Computed values

AuAgMg$_{2}$Sb$_{2}$ [P-4m2]
functional: LDA
volume: 21.8 Å3/atom